DFT results

Crystal, Space group, Functional, Absolute difference between majority- and minority-spin VBM energies [eV], Spin splitting between the conduction band edges [eV]
OsRaF6, "R-3m, rhombohedral", DFT (r2SCAN), 0.66, 2.29